First-principles data

Task: estimate the r2SCAN result for PtSrF₆ [No. 148].
Answer: total magnetic moment 0.00 μB per formula unit

Task: estimate the r2SCAN result for GaNb₂TaB₄ [No. 187].
Answer: total magnetic moment 0.00 μB per formula unit

Task: estimate the r2SCAN+rVV10 result for InMg₂AgTe₄ [No. 82].
Answer: total magnetic moment 0.00 μB per formula unit

Task: estimate the PBE result for L10 MnPd (remark: not the ground state).
Answer: total magnetic moment 4.46 μB per formula unit

Task: estimate the r2SCAN result for FeCuSr₂O₃S [No. 129].
Answer: total magnetic moment 0.00 μB per formula unit

Task: estimate the r2SCAN result for Re₃Si [No. 167].
Answer: total magnetic moment 0.00 μB per formula unit

Task: estimate the r2SCAN result for ScPdO₂ [No. 166].
Answer: total magnetic moment 0.00 μB per formula unit

Q: What does r2SCAN give for LuHgHf2N2 [P63/mmc]?
A: The total magnetic moment is 0.00 μB per formula unit.

Task: estimate the PBE result for Dy2PtAu3In2 [R3m] (remark: 4f moments left out).
Answer: total magnetic moment 0.00 μB per formula unit

Q: What does optB88-vdW give for Fe₂CsSb₂ [No. 139] (remark: another spin order may be lower)?
A: The total magnetic moment is 3.70 μB per formula unit.

Q: What does r2SCANh give for SnLi₄O₄ [No. 215]?
A: The total magnetic moment is 0.00 μB per formula unit.

Task: estimate the r2SCAN+rVV10 result for Cs2NpSnTe4 [P2/m].
Answer: total magnetic moment 0.00 μB per formula unit

Q: What does r2SCAN give for Pt₃BaP₂ [No. 12]?
A: The total magnetic moment is 0.00 μB per formula unit.

Q: What does r2SCAN give for ZrHfAs [No. 139]?
A: The total magnetic moment is 0.00 μB per formula unit.

Task: estimate the SCAN+rVV10 result for Fe₂YO₆ [No. 162] (remark: other calculations of this phase find no net moment).
Answer: total magnetic moment 5.00 μB per formula unit

Q: What does HISS give for Cu₇V [No. 225] (remark: another spin order may be lower)?
A: The total magnetic moment is 2.93 μB per formula unit.

Q: What does LDA give for Pt₇Cr [No. 225]?
A: The total magnetic moment is 3.33 μB per formula unit.

Q: What does TM give for Cu₅Ni [No. 164]?
A: The total magnetic moment is 0.25 μB per formula unit.

Q: What does r2SCAN give for TiBiS2 [P-6m2] (remark: another spin order may be lower)?
A: The total magnetic moment is 0.94 μB per formula unit.

Task: estimate the r2SCAN result for BeLiBN₂ [No. 67].
Answer: total magnetic moment 0.00 μB per formula unit

Q: What does r2SCAN+rVV10 give for CaH [No. 129]?
A: The total magnetic moment is 0.00 μB per formula unit.

Q: What does HSE06 give for Co₂Cs₅O₇ [No. 64]?
A: The total magnetic moment is 1.00 μB per formula unit.

Task: estimate the r2SCAN+U result for VCrLaCaO₆ [No. 7].
Answer: total magnetic moment 0.00 μB per formula unit

Task: estimate the PBE result for MnP2 [Pnnm].
Answer: total magnetic moment 1.00 μB per formula unit